compound	space group	method	result
Ba₆Mn₅OS₁₅	C222₁	r2SCAN meta-GGA	effective electron mass in the a direction 1.9 m₀; electron mass parallel to the b-axis 3.3 m₀; electron effective mass along c 16 m₀
NaTlIBr	R3m	r2SCAN+rVV10	effective mass of electrons in the (001) plane 0.74 m₀; electron effective mass along c 0.62 m₀
Cs₂LiCuCl₄	Fddd	r2SCAN+rVV10	electron mass parallel to the b-axis 0.40 m₀; effective electron mass in the a direction 0.42 m₀; electron effective mass along c 0.43 m₀
NaMgIrH4	P21/m	r2SCAN meta-GGA	electron effective mass at 17° from the normal to the bc plane 0.51 m₀; electron mass parallel to the b-axis 0.55 m₀; electron effective mass at 17° from the c axis 0.77 m₀
KLiZnS₂	I4̄m2	r2SCAN meta-GGA	effective mass of electrons in the (001) plane 0.27 m₀; electron effective mass along c 0.36 m₀
AgSbSe	Pnma	r2SCAN+rVV10	electron mass parallel to the b-axis 0.20 m₀; electron effective mass along c 0.42 m₀; effective electron mass in the a direction 1.0 m₀
AgI₄	P1	r2SCAN+rVV10	conduction-band effective mass at 23° from [111̄] 0.26 m₀; conduction-band effective mass at 22° from [111] 3.9 m₀; conduction-band effective mass at 3° from [11̄0] 6.0 m₀
C₂₂H₁₃ClN₂	P1̄	r2SCAN+rVV10	electron effective mass at 6° from the c axis 1.7 m₀; conduction-band effective mass at 19° from [11̄0] 16 m₀
C3H7N3O3S	P21/c	r2SCAN+rVV10	effective electron mass in the a direction 4.1 m₀; electron mass parallel to the b-axis 22 m₀